1. FrNa2TaO4 in I-42m: DFT (LDA) unit cell volume 277.8 Å³, number of atoms in the cell 16, volume per atom 17.36 Å³
2. Ti5Al3N8 in C2/m: DFT-PBEsol volume of the unit cell (32 atoms) 287.1 Å³, volume per atom 8.973 Å³
3. K2SnAs2 in Ibam: CHGNet 0.3.0+D3(BJ) (machine-learned potential) volume of the conventional unit cell (20 atoms) 627.8 Å³, volume per atom 31.39 Å³
4. ZrSnS2Se2 in Cm: DFT (LDA) unit cell volume 276.3 Å³, number of atoms in the cell 12